Simulation summary

We ran r2SCAN on RaTiSi3O9 (space group P-6c2) and found that its first-neighbor distance r(Si–O) is 1.61 Å, its first-neighbor distance r(Ti–O) is 1.95 Å and its first-neighbor distance r(Ra–O) is 2.83 Å.

We ran LDA on MnHg3Se4 (space group P-43m) ((111) in-plane biaxial strain of +1%) and found that its net spin moment is 0.61 μB per atom.

When K2ThBr4Cl2 (space group C2/m) is calculated with r²SCAN+rVV10 shifted to the HSE06 gap, the long-wavelength index of refraction is 1.75, the high-frequency dielectric constant is 3.07, the refractive index at a wavelength of 589 nm is 1.79, the optical anisotropy Δn in the long-wavelength limit is 0.039, the birefringence at 589 nm is 0.045 and the Abbe number (νd) is 32.

When MgCu4ZnAl2 (space group P4/mmm) is calculated with r2SCAN, the imaginary part of the interband dielectric function at 0.5 eV is 26, the imaginary part of the interband dielectric function at 0.75 eV is 8.1, the imaginary part of the interband dielectric function at 1 eV is 5.3, the imaginary part of the interband dielectric function at 1.25 eV is 5.7, the imaginary part of the interband dielectric function at 1.5 eV is 8.6 and the imaginary part of the interband dielectric function at 2 eV is 28.

When Sc4NBr3Cl2 (space group C2/m) is calculated with HSE06, the calculated VBM–CBM gap is 0.00 eV.

When Nb4WGe3(101) (space group I4/mcm) (11.4-Å-thick slab) is calculated with PET-OMat-S (machine-learned potential), the γ_surf is 1.83 J/m2.

When Gd2CoSiI2 (space group P3m1) is calculated with r²SCAN+rVV10, the Co-site Vzz is 1.24 ×10²¹ V/m², the Co quadrupolar asymmetry parameter ηQ is 0.00, the Co NQCC (absolute value) is 12.6 MHz, the frequency of the uppermost Co NQR line is 2.71 MHz, the Si-site Vzz is 1.50 ×10²¹ V/m² and the Si quadrupolar asymmetry parameter ηQ is 0.00.

When MnNbOF5·4H2O (space group P21) is calculated with r²SCAN+U+rVV10, the ΔEf is -1.93 eV per atom.

When Ti3BiTe (space group P21/m) is calculated with r2SCAN, the (ρλ)_max (worst transport axis) is 71.6 ×10⁻¹⁶ Ω m².

We ran r²SCAN+rVV10 on Ba6Au2Al (space group Fmmm) and found that its energy above hull (E_hull) is 24 meV atom⁻¹, its E_coh per atom is 3.14 eV per atom, its crystal density is 5.47 g/cc and its ΔEf with SOC is -0.386 eV per atom.

We ran HSE06 on CsRb2TaPo4 (space group I-42m) and found that its calculated Eg (direct) is 1.70 eV, its calculated fundamental gap including spin–orbit effects is 1.23 eV and its calculated minimum vertical band gap in the presence of SOC is 1.23 eV.

We ran r2SCAN on Nb8Co2PdSb4 (space group I-42m) and found that its distance between nearest cobalt atoms is 2.47 Å, its first-neighbor distance r(Nb–Co) is 2.59 Å and its first-neighbor distance r(Pd–Sb) is 2.63 Å.